{"compound": "In₃Ti₉O₂ (001) surface", "space_group": "C2/m, #12", "method": "r2SCAN meta-GGA", "r2SCAN E_ads(N₂, molecular) [eV]": -2.68}
{"compound": "In₂Ca (101̄2) surface", "space_group": "P6₃/mmc, #194", "method": "r2SCAN meta-GGA", "r2SCAN E_ads(N₂, molecular) [eV]": -0.30}